Calculated properties

Within r²SCAN+rVV10, P4Sr3 (Fdd2) is found to have a magnetic moment of 0.00 μB/formula unit. Within r²SCAN, AgCdSr (Imm2) is found to have a magnetic moment of 0.00 μB/formula unit. Within r²SCAN, orthorhombic CaGe2O5 is found to have a magnetic moment of 0.00 μB/formula unit. Within PBE, RhSi5C4 (P-4m2) is found to have a magnetic moment of 0.00 μB/formula unit. Within rev-vdW-DF2, H64Sn15Ti (P1) is found to have a magnetic moment of 0.00 μB/formula unit. Ni6SnSb (P-6m2) was studied in r²SCAN, where its magnetic moment equals 0.00 μB/formula unit. L10 NiFe (P4/mmm) was studied in OFR2, where its magnetic moment equals 3.25 μB/formula unit. Na3MgAs (P-3m1) was studied in r²SCAN, where its magnetic moment equals 0.00 μB/formula unit. Au6Sr2Zn3 (R-3c) was studied in r²SCAN, where its magnetic moment equals 0.00 μB/formula unit. Within TM, Al2Ge2Nd (P-3m1) (remark: other calculations of this phase find no net moment) is found to have a magnetic moment of 3.50 μB/formula unit. H5Zr4 (P-42m) was studied in r²SCAN, where its magnetic moment equals 0.00 μB/formula unit. Cs2O12Ru3U (R-3m) was studied in r²SCAN, where its magnetic moment equals 0.00 μB/formula unit. Within HSE06, Ba2AuSb (Fm-3m) is found to have a magnetic moment of 0.00 μB/formula unit. H6MnNaRb2 (P-3m1) was studied in HSE06 (remark: another spin order may be lower), where its magnetic moment equals 2.0 μB/formula unit. FeMn4Sb5 (Cmcm) was studied in PBE, where its magnetic moment equals 9.48 μB/formula unit. Within r²SCAN+rVV10, Sb3Si2 (C2/c) is found to have a magnetic moment of 0.00 μB/formula unit. Within r²SCAN, AmCs4O4 (C2/m) is found to have a magnetic moment of 5.00 μB/formula unit. Within r²SCAN+U, InO6TaYb2 (R3) is found to have a magnetic moment of 0.00 μB/formula unit. cubic Laves phase LaPt2 was studied in r²SCAN, where its magnetic moment equals 0.00 μB/formula unit. Within PBEsol, Fe2GaTi (P4/mmm) is found to have a magnetic moment of 0.43 μB/formula unit. Li2MgP2Sr (P-3m1) was studied in r²SCANh, where its magnetic moment equals 0.00 μB/formula unit. MnPtBi (F-43m) was studied in r²SCAN+rVV10, where its magnetic moment equals 4.3 μB/formula unit. AlCa2Ga3 (P3m1) was studied in r²SCAN, where its magnetic moment equals 0.00 μB/formula unit. Within r²SCAN, CoMnNi6 (P4/mmm) is found to have a magnetic moment of 9.68 μB/formula unit.